Computed values

Cu4 Pt1 Ta1 (space group #216) was studied in DFT (r2SCAN), where its hull distance equals 32 meV atom⁻¹, its cohesive energy of the solid equals 5.07 eV per atom, its density of states at the Fermi energy equals 0.57 per eV per atom, its γ_band equals 8.10 mJ/(mol K²), its density equals 13.67 g/cm3 and its E_form (SOC) equals -0.198 eV per atom.
Within DFT (r2SCAN), In5 La3 (space group #63) is found to have a hull distance of 0.0 meV atom⁻¹, a cohesive energy of the solid of 3.66 eV per atom, a density of states at the Fermi energy of 0.63 per eV per atom, a γ_band of 11.84 mJ/(mol K²) and a density of 6.95 g/cm3.
Within DFT (r2SCAN), Cu2 Sr1 Zn9 (space group #141) is found to have a hull distance of 0.0 meV atom⁻¹, a cohesive energy of the solid of 2.12 eV per atom, a density of states at the Fermi energy of 0.31 per eV per atom, a γ_band of 8.8 mJ/(mol K²) and a density of 7.19 g/cm3.
Within DFT (r2SCAN), Hf2 Pt4 Sb4 Zr1 (space group #121) is found to have an entropy of lattice vibrations at 50 K of 48 J/(mol K), an entropy of lattice vibrations at 100 K of 153 J/(mol K), an entropy of lattice vibrations at 200 K of 311 J/(mol K), an entropy of lattice vibrations at 298 K of 415 J/(mol K), an entropy of lattice vibrations at 600 K of 602 J/(mol K) and an entropy of lattice vibrations at 1000 K of 741 J/(mol K).
Within a learned potential, harmonic, on a structure that the potential relaxed and DFT didn't, Ag2 Al1 In1 Se4 (space group #82) is found to have an ω_upper/ω_lower of the lowest phonon gap (MLIP, 1 if none) of 1.11, a zero-point energy from a machine-learned potential of 28.4 meV atom⁻¹ and a S_vib (298 K, MLIP) of 320.0 J/(mol K).
The (101) surface of Pd5Ni (space group P4/mmm) (5.3 Å film) was studied in PBEsol+DMFT, where its Sommerfeld coefficient γ equals 53.718 mJ/(mol K²).
InTi5S8 (space group C2/m) was studied in DFT (r2SCAN), where its hull distance equals 21 meV atom⁻¹, its cohesive energy of the solid equals 5.03 eV per atom, its density of states at the Fermi energy equals 0.41 per eV per atom, its γ_band equals 13.4 mJ/(mol K²) and its density equals 3.85 g/cm3.
YNiB2 (space group Amm2) (+0.75% uniaxial strain along [100]) was studied in PBEsol+DMFT, where its Sommerfeld coefficient γ equals 6.728 mJ/(mol K²).